DFT results

PuTb$_{3}$Na$_{4}$S$_{8}$ in R$\bar{3}$m; r2SCAN shifted to the HSE06 gap (remark: 4f levels left out); theoretical energy difference ΔE (absorption onset minus band gap): 0.29 eV; lowest photon energy with direct absorption coefficient α$_{dir}$ ≥ 10 μm⁻¹: 4.35 eV; direct optical absorption coefficient α at λ = 589 nm: 0.00 per μm; theoretical maximum power conversion efficiency of a 0.5 μm thick solar cell from direct absorption: 4.2 %
V$_{4}$SiSe$_{4}$S$_{4}$ in F$\bar{4}$3m; DFT (r2SCAN); average Bader volume of V: 9.8 Å3; average Bader volume of Si: 9.6 Å3; average Bader volume of Se: 27.0 Å3; average Bader volume of S: 24.7 Å3
Ba7AlBi2O2 in I4/mmm; DFT (r2SCAN); N(E) within ~0.4 eV of E$_{F}$: 0.458 states/eV per atom
SnIrSe in Pbca; DFT (r2SCAN); density: 10.67 g/cm3; atomization energy per atom: 4.67 eV per atom